DFT results

Crystal, Space group, Theory, Remark, Result
Cu2Si4Zr3, C2/m, r²SCAN, -, compression modulus 150 GPa
As13Se87 glass, -, r2SCAN with HSE06's shift, "a learned potential made the glass; this method failed a lab check: Tauc gap, between like materials", calculated Tauc band gap 1.369 eV